PET-OMAD-S (machine-learned potential) gives Zn2GeTe4 (I-42m) a lowest optical-branch frequency at the BZ center (negative for an imaginary mode) of 53.63 cm^-1.
r²SCAN+rVV10 predicts that Cs2BeGeTe4 (Fddd) has an absolute value of eQV_zz/h at the beryllium nucleus of 0.050 MHz, a max. NQR freq. (Be) of 0.026 MHz, a principal EFG component Vzz at the Ge site of -1.08 ×10²¹ V/m², an EFG asymmetry parameter η at the Ge site of 0.47, an absolute value of eQV_zz/h at the germanium nucleus of 5.11 MHz and a max. NQR freq. (Ge) of 0.836 MHz.
r²SCAN+rVV10 predicts that BaAu2SiS4 (I222) (for T = 300 K) has a phonon frequency at 50% of cumulative κ_lat (grain size 100 nm) of 37 cm^-1 and a phonon frequency at 90% of cumulative κ_lat (grain size 100 nm) of 79 cm^-1.
DFT-r2SCAN predicts that Mg3CrPt12 (P4/mmm) has a Cr 3d projected DOS at the Fermi level (states/eV per Cr atom) of 1.34 and a Pt 5d projected DOS at the Fermi level (states/eV per Pt atom) of 0.89.
DFT-r2SCAN predicts that Bi2In3O8 (C2/m) has a N(EF) of 0.33 per eV per atom.
PBE0+SOC predicts that InCdGaF6 (P312) ((0001) in-plane biaxial strain of +3.6%) has a calculated minimum direct band gap of 4.453 eV.
r²SCAN+U predicts that CoVAsO6 (P-31c) has an energy above the hull (EAH) of 72 meV per atom and a volumetric mass density of 5.17 g/cm³.
DFT-r2SCAN predicts that BaY2Mo4O16 (C2/c) has an E_f of -2.7 eV per atom.
r²SCAN+rVV10 gives Cs3CrS3 (Cmce) a minimum chromium–sulfur bond distance d_min of 2.26 angstrom and a minimum cesium–sulfur bond distance d_min of 3.40 angstrom.
DFT-r2SCAN predicts that RaMgGe (P4/nmm) has a per-atom electron population of the occupied Ge(4s) states of 1.8, an occupied Ge 4s band centre relative to EF of -7.94 eV, a per-atom electron population of the occupied Ge(4p) states of 4.4 and an occupied Ge 4p band centre relative to EF of -1.73 eV.
r²SCAN+rVV10 gives manganese ditelluride (MnTe2) (P-3m1) (elements: metals) a minimum site-exchange energy of two unlike atoms of 2.32 eV.
DFT-PBEsol gives RaNiCl6 (R-3m) a Voigt–Reuss–Hill shear modulus of 9.57 GPa, a Young's modulus (Voigt–Reuss–Hill average) of 25.65 GPa, a C11 of 35.35 GPa, a C12 of 17.92 GPa, a C13 of 18.17 GPa and a C33 of 71.76 GPa.
r²SCAN with HSE06 band edges predicts that a film of crystalline rhodium on amorphous hafnium silicate, with 4.5 interfacial O atoms per nm² (remark: a learned potential made the glass; doubtful) has a Schottky barrier to the valence band of 3.11 eV.
r²SCAN with the coupling to phonons predicts that ZnZr8N4 (I4/m) has a r2SCAN electronic specific heat coefficient γ, including any spin-orbit correction of 28.99 mJ/(mol K²).
DFT-r2SCAN gives a K6Pb2O5(101) slab (P-1) (KPbO-terminated, with O beneath) an energy of occupied surface states above the valence band maximum of 0.57 eV, a surface LUMO depth below the bulk conduction band minimum of 0.83 eV and a direction-averaged surface stress (tensile positive) of 0.2 N/m.
DFT-r2SCAN gives La8Rh3IrAu4 (R-3m) a per-atom electron population of the occupied Ir(5d) states of 8.0, an occupied Ir 5d band centre relative to EF of -2.58 eV, a per-atom electron population of the occupied Au(5d) states of 9.6 and an occupied Au 5d band centre relative to EF of -4.96 eV.